rhombohedral MoWHfC2 (R3m)
functional: r2SCAN+SOC
remark: doubtful: it includes the strain energy of another functional's geometry
heat of formation: -0.24 eV/atom

hexagonal Ti8HfC (P6_3/mmc)
functional: DFT (r2SCAN)
heat of formation: -0.18 eV/atom

Ni3TeI5 (P31m)
functional: DFT (r2SCAN)
heat of formation: -0.23 eV/atom

hexagonal Sn5BeRh6B (P-62m)
functional: DFT (r2SCAN)
heat of formation: -0.52 eV/atom

Cd2ZnGe (F-43m)
functional: BLYP
heat of formation: 0.24 eV/atom

triclinic BiSmB2O6 (P-1)
functional: DFT (r2SCAN)
heat of formation: -2.64 eV/atom

orthorhombic CuBa2O2I (Pmmn)
functional: r2SCAN+rVV10
heat of formation: -2.14 eV/atom

tetragonal Co2IrTa (P4/mmm)
functional: optB88-vdW
heat of formation: -0.42 eV/atom

Ga4O5 (Pmm2)
functional: DFT (r2SCAN)
heat of formation: -1.84 eV/atom

orthorhombic Sr3Li2Ge3 (Cmcm)
functional: r2SCAN+rVV10
heat of formation: -0.57 eV/atom

rhombohedral molybdenum diboride
functional: DFT (r2SCAN)
heat of formation: -0.45 eV/atom
measured: MoB2 (hexagonal, P6/mmm): formation enthalpy = -96.3 kJ/mol (298 K)

triclinic Re3S2I3Br2 (P-1), non-spin-polarized
functional: DFT-PBE
heat of formation: -0.41 eV/atom